First-principles data

Formula  Symmetry  Theory  Remark  Magnetic moment [μB/formula unit]
VCrSe4  Imma  PBE  another spin order may be lower  3.22
TaRbTe3  P63/mmc  r2SCAN  -  0.00
ReVS2Se2  P-6m2  r²SCAN+rVV10  another spin order may be lower  1.41
PtMnTe2  Pmma  r2SCAN  another spin order may be lower  3.63